potassium tetrasilicate (K2Si4O9) (space group P6_3/m, hexagonal) by r2SCAN, of the electrons alone, at long wavelengths → birefringence Δn 0.010, refraction index 1.620 [experiment: K2Si4O9 (amorphous): refractive index 1.495 (at 589 nm)]
BaIn2Te4 (space group Cccm) by G0W0 with spin-orbit coupling → theoretical bandgap energy 1.77 eV
Ta2NbBi (space group I4/mmm) by r2SCAN+rVV10 → E_form 0.01 eV per atom
SnSe, doped with 10^15.6 cm⁻³ Ag, grown at 300 °C with anion share 1 and 10^0 bar of hydrogen, annealed at 250 °C by VASP (PBEsol with hybrid band edges) → log₁₀(p/cm⁻³) 18.00, acceptor depth 0.00916 eV, log10 dopant solubility [cm^-3] 18.27, dopant supersaturation -0.330 eV
NaAlGe2O6 (space group R3, rhombohedral) by r2SCAN → total magnetic moment per atom 0.00 μB per atom
LiMnSe2 (space group I4_1/amd, tetragonal) by r2SCAN → total magnetic moment per atom 1.00 μB per atom
KPdS2 (space group C2/m) by r2SCAN → volume 23.4 A^3/atom
Mg2TeI2 (space group R-3m, rhombohedral) by r2SCAN's bands fitted to HSE06's (with spin-orbit coupling) → energy gap Eg of the band structure used, at the HSE06+SOC level 2.04 eV